Calculated properties

Ag2 Cl8 Ni1 Rb3 (P3̄m1)
functional: r²SCAN+U+rVV10
net magnetic moment: 1.00 μB/formula unit

Ca2 O4 Ti1 (Fddd)
functional: r²SCAN
total magnetic moment: 0.00 μB/formula unit

Ge1 O6 Si2 (P2₁/c)
functional: r²SCAN
net moment: 0.00 μB/formula unit

AcVO3 (Imma)
functional: r²SCAN+U
total spin moment: 0.00 μB/formula unit

S1 Sb1 U1 (P4/nmm)
functional: OFR2
total magnetic moment: 2.64 μB/formula unit

Pd3Al2S6 (Im-3m)
functional: rev-vdW-DF2
total magnetic moment: 0.00 μB per formula unit

Hf4ReCu3 (I41/amd)
functional: GGA-PBE
net magnetic moment: 0.00 μB/formula unit

Be3 Mn4 O12 Se1 Si3 (P4̄3n)
functional: r²SCAN
remark: not the ground state
total spin moment per formula unit: 20.00 μB

Cl1 Hg2 I1 Na2 O2 (Pmma)
functional: GGA-PBE
net magnetic moment: 0.00 μB per formula unit

A15 vanadium-gallium
functional: B3LYP
remark: in its own antiferromagnetic order
net moment: 0.00 μB per formula unit

Cd2TeS (P3m1)
functional: r²SCAN+rVV10
total magnetic moment per formula unit: 0.00 μB

thio-LISICON Li₄GeS₄
functional: r²SCAN
magnetic moment: 0.00 μB per formula unit

Mo1 Re3 Se2 Te6 (P3m1)
functional: LDA+SOC
net magnetic moment: 0.22 μB/formula unit

Cr1 Ni3 P3 Pd2 (Amm2)
functional: HSEsol
remark: another spin order may be lower
magnetic moment: 2.12 μB/formula unit

Ge1 O8 Ti3 (Cmmm)
functional: r²SCANh
net moment: 0.00 μB/formula unit

Al1 La2 Mo1 O6 (P2₁/c)
functional: r²SCAN
magnetic moment: 0.00 μB/formula unit

Th2ZrO6 (P-3m1)
functional: r²SCAN
net magnetic moment: 0.00 μB/formula unit

KBiTi2O6 (I4mm)
functional: HSE
magnetic moment: 0.00 μB/formula unit

Br2 Cl1 (C2)
functional: r²SCAN+D4
magnetic moment per formula unit: 0.00 μB

Hg2 P2 Sr1 (P3̄m1)
functional: r²SCAN+rVV10
net magnetic moment: 0.00 μB per formula unit

Fe1 Ni1 Pd1 Pt1 (Pmmm)
functional: r²SCAN
net moment: 5.04 μB/formula unit

Mn2 Os3 Si1 (P6̄2m)
functional: r²SCAN
magnetic moment: 0.00 μB/formula unit

NbMn2Al (Fm-3m)
functional: LDA (VWN)
total spin moment: 1.99 μB per formula unit

K2 Pt1 Se2 (Immm)
functional: rev-vdW-DF2
total magnetic moment: 0.00 μB/formula unit